Cu2HgIn2S5 in Cm, #8 was studied in the study of doping limits (r2SCAN, against HSE06's band edges), where its upper limit of the Fermi level under n-type doping, measured down from the CBM equals 0.06 eV, its E_pin(p-type) − E_VBM equals 0.13 eV and its max(n-type doping limit below CBM, p-type doping limit above VBM) equals 0.13 eV.
orthorhombic zinc tin nitride in Pna2_1, #33 was studied in the study of doping limits (r2SCAN+rVV10, against HSE06's band edges), where its upper limit of the Fermi level under n-type doping, measured down from the CBM equals -0.97 eV and its E_pin(p-type) − E_VBM equals 0.90 eV.
Within the study of doping limits (r2SCAN, against HSE06's band edges), Al2Ge2O7 in C2/c, #15 is found to have an upper limit of the Fermi level under n-type doping, measured down from the CBM of 1.28 eV and an E_pin(p-type) − E_VBM of 1.84 eV.
Zn3BeTe4 in P-43m, #215 was studied in the study of doping limits (r2SCAN, against HSE06's band edges), where its upper limit of the Fermi level under n-type doping, measured down from the CBM equals 0.98 eV and its E_pin(p-type) − E_VBM equals -0.64 eV.
Within the study of doping limits (r2SCAN, against HSE06's band edges), YSc3O6 in P2_1/m, #11 is found to have an upper limit of the Fermi level under n-type doping, measured down from the CBM of -0.84 eV and an E_pin(p-type) − E_VBM of 0.84 eV.